DFT results

According to GGA-PBEsol, the (100) surface of In2GaTe2Se in I4mm (4.2 Å film) has a computed band gap of 0.0 eV.

At the HSE level, LaY4LiS8 in I-4 shows a computed band gap of 2.8 eV.

According to HSE, monoclinic Rb2Na2BaF7 in No. 12 has a computed band gap of 1.4 eV.

At the HSE level, orthorhombic PbSnSSe in No. 25 shows a computed band gap of 0.9 eV.

At the rVV10 level, triclinic C3H7SbO2 in No. 2 shows a computed band gap of 3.3 eV.

According to DD-r²SCANH with spin-orbit coupling, CsRbGa2TaO5(AsO4) in Pm has a computed band gap of 7.0 eV.

At the r²SCAN level, LaRuIn5 in P4/mmm shows a computed band gap of 0.0 eV.

At the HSE level, orthorhombic Li3Zr3Pd2PtGa3 in No. 44 shows a computed band gap of 1.2 eV.

According to GGA-PBEsol, Mn3FeC4 in Pmm2 has a computed band gap of 0.0 eV.

At the r²SCAN level, monoclinic Fe3PdPt6 in No. 11 shows a computed band gap of 0.0 eV.

At the r²SCAN level, Ru2HfGe in Fm-3m shows a computed band gap of 0.0 eV.

At the GGA-PBEsol level, a (010) slab of orthorhombic YNbN2 in No. 62 (film thickness 4.9 Å) shows a computed band gap of 0.0 eV.

According to MN12-SX, orthorhombic NbNi2 in No. 63 (+1.6% (001) biaxial strain) has a computed band gap of 0.0 eV.

At the r²SCAN level, orthorhombic Ca2Ni3Sn5 in No. 36 shows a computed band gap of 0.0 eV.

According to HSE, cubic RbCuH2 in No. 227 has a computed band gap of 3.6 eV.

At the r²SCAN level, orthorhombic ZnBeSi2O6 in No. 72 shows a computed band gap of 4.7 eV.